Simulation summary

## AgBa₂Ga₃In₄ (P-4m2)
r²SCAN results
electrons per atom (filled shells, In 5p): 2.2
band centre from the Fermi level (filled shells, In 5p): -2.88 eV
electrons per atom (filled shells, Ga 4s): 1.2
band centre from the Fermi level (filled shells, Ga 4s): -6.29 eV
electrons per atom (filled shells, Ga 4p): 2.4
band centre from the Fermi level (filled shells, Ga 4p): -2.78 eV

## GeNi₆Pt₅ (Immm)
r²SCAN results
electrons per atom (filled shells, Ni 3d): 8.8
band centre from the Fermi level (filled shells, Ni 3d): -1.98 eV
electrons per atom (filled shells, Pt 5d): 9.0
band centre from the Fermi level (filled shells, Pt 5d): -3.85 eV
electrons per atom (filled shells, Ge 4s): 1.5
band centre from the Fermi level (filled shells, Ge 4s): -9.98 eV

## Cs₃NpO₄(OH)₂·3H₂O (C2/c)
r²SCAN results
electrons per atom (filled shells, Cs 5p): 5.9
band centre from the valence band top (filled shells, Cs 5p): -6.54 eV
electrons per atom (filled shells, Np 6d): 1.8
band centre from the valence band top (filled shells, Np 6d): -2.90 eV
electrons per atom (filled shells, Np 5f): 3.6
band centre from the valence band top (filled shells, Np 5f): -1.50 eV

## ZrPdSi3 (P2/m)
r²SCAN results
electrons per atom (filled shells, Zr 4d): 3.2
band centre from the Fermi level (filled shells, Zr 4d): -2.62 eV
electrons per atom (filled shells, Pd 4d): 9.2
band centre from the Fermi level (filled shells, Pd 4d): -5.17 eV
electrons per atom (filled shells, Si 3p): 2.8
band centre from the Fermi level (filled shells, Si 3p): -4.46 eV

## C6H12MnN8O2 (C2/c)
r2SCAN+rVV10 results
electrons per atom (filled shells, Mn 3d): 5.2
band centre from the valence band top (filled shells, Mn 3d): -1.94 eV
electrons per atom (filled shells, C 2p): 2.6
band centre from the valence band top (filled shells, C 2p): -6.52 eV
electrons per atom (filled shells, O 2p): 5.1
band centre from the valence band top (filled shells, O 2p): -5.74 eV

## La5As4Te (C2/m)
r2SCAN+rVV10 results
electrons per atom (filled shells, La 5d): 1.9
electrons per atom (filled shells, La 4f): 0.2
band centre from the Fermi level (filled shells, La 4f): -2.05 eV
electrons per atom (filled shells, As 4s): 1.5
band centre from the Fermi level (filled shells, As 4s): -10.29 eV
electrons per atom (filled shells, As 4p): 3.8

## TlNpSn2I8 (P2/m)
r2SCAN+U results
electrons per atom (filled shells, Sn 5s): 2.0
band centre from the valence band top (filled shells, Sn 5s): -5.71 eV
electrons per atom (filled shells, Sn 5p): 1.6
electrons per atom (filled shells, I 5p): 5.3
band centre from the valence band top (filled shells, I 5p): -1.98 eV

## merwinite (Ca₃MgO₈Si₂)
r²SCAN results
electrons per atom (filled shells, Si 3p): 0.9
band centre from the valence band top (filled shells, Si 3p): -3.59 eV
electrons per atom (filled shells, O 2p): 5.3
band centre from the valence band top (filled shells, O 2p): -2.04 eV

## As₄Ba₃Ni₆O₂₄V₂ (P1)
r2SCAN+U results
electrons per atom (filled shells, Ba 5p): 5.9
band centre from the valence band top (filled shells, Ba 5p): -10.63 eV
electrons per atom (filled shells, Ni 3d): 8.2
band centre from the valence band top (filled shells, Ni 3d): -2.33 eV
electrons per atom (filled shells, V 3d): 2.9
band centre from the valence band top (filled shells, V 3d): -3.31 eV

## S₃SbSc₄ (P6₃/mmc)
r²SCAN results
electrons per atom (filled shells, S 3p): 4.8
band centre from the Fermi level (filled shells, S 3p): -5.55 eV

## GaLa₃Pt₃ (C2/m)
r²SCAN results
electrons per atom (filled shells, La 5d): 2.1
band centre from the Fermi level (filled shells, La 5d): -2.63 eV
electrons per atom (filled shells, La 4f): 0.2
band centre from the Fermi level (filled shells, La 4f): -2.33 eV
electrons per atom (filled shells, Pt 5d): 8.9
band centre from the Fermi level (filled shells, Pt 5d): -3.45 eV

## IrLa₂ (P4₂/mnm)
r²SCAN results
electrons per atom (filled shells, La 5d): 2.0
band centre from the Fermi level (filled shells, La 5d): -2.19 eV
electrons per atom (filled shells, La 4f): 0.2
band centre from the Fermi level (filled shells, La 4f): -2.39 eV
electrons per atom (filled shells, Ir 5d): 8.0
band centre from the Fermi level (filled shells, Ir 5d): -2.91 eV